PET-OMAD-S (machine-learned potential) gives zinc blende SnGe a unit cell volume of 228.1 Å³ and a number of formula units Z of 4.
r²SCAN gives monoclinic Ag$_{4}$SiGeS$_{6}$ (Cm) a unit cell volume (24 atoms) of 522.4 Å³.
PET-OMATPES (a learned potential that was trained on r2SCAN), at its own relaxed structure and not DFT's gives Heusler Ni2HfAl (Fm-3m) a unit cell volume of 219.4 Å³ and a number of atoms in the cell of 16.
PET-MAD-S 1.6 (machine-learned potential) gives trigonal In$_{2}$GaP$_{2}$Sb (P3m1) a conventional cell volume (6 atoms) of 160.1 Å³.
r²SCAN gives BSCCO-2223 (Sr$_{2}$Ca$_{2}$Bi$_{2}$Cu$_{3}$O$_{10}$) a unit cell volume (38 atoms) of 526.7 Å³.
PBEsol gives In3BSb4 (P-43m) a unit-cell volume of 238.0 Å³ and a number of atoms in the cell of 8.
PBEsol predicts that cubic Rb$_{3}$CrH$_{6}$ (Fm$\bar{3}$m) has a cell volume V (40 atoms) of 665.5 Å³.
PBEsol predicts that trigonal V$_{2}$RuNi$_{2}$Si$_{4}$ (P3m1) has a unit-cell volume (9 atoms) of 125.6 Å³.